Calculated properties

mBEEF gives hexagonal Mg3BN3 a unit cell volume of 171.9 Å³ and a number of formula units Z of 2.
r2SCAN meta-GGA gives HfSc3Ta4Ga4 [I4mm] a unit cell volume of 460.2 Å³, a number of atoms in the cell of 24 and a volume per atom of 19.18 Å³.
PBE+U predicts that Gd2Fe15Pt2B3 [R-3m] has a unit cell volume (hexagonal axes, 66 atoms) of 844.1 Å³.
r2SCAN+D3(BJ) predicts that Ba2AuAs [Fm-3m] has a volume of the unit cell of 503.6 Å³, a number of atoms in the cell of 16 and a volume per atom of 31.47 Å³.
SevenNet-l3i5 (machine-learned potential) predicts that EuSn3 [P4/mmm] has a cell volume (4 atoms) of 109.9 Å³ and a volume per atom of 27.48 Å³.
r2SCAN+rVV10 gives rock salt TmSb a unit cell volume (8 atoms) of 225.8 Å³ and a volume per atom of 28.22 Å³.
r2SCAN meta-GGA predicts that Hf2Ti3N4 [P-3m1] has a unit cell volume of 103.1 Å³ and a number of formula units Z of 1.
r2SCAN meta-GGA gives Y3Mg3AgAl2 [P-62m] a cell volume V of 212.1 Å³, a number of atoms in the cell of 9 and a volume per atom of 23.57 Å³.
r2SCAN meta-GGA predicts that CaCu3Co4O12 [Im-3] has a volume of the unit cell (Z = 2) of 352.0 Å³.
r2SCAN+D3(BJ) predicts that YCl [P-3m1] has a cell volume (Z = 2) of 110.8 Å³.
DFT-LDA gives KScS2 [R-3m] a cell volume V (hexagonal axes, 12 atoms) of 256.3 Å³.
r2SCAN+rVV10 predicts that Zn4Se3S [I-42m] has a cell volume of 346.2 Å³ and a number of formula units Z of 2.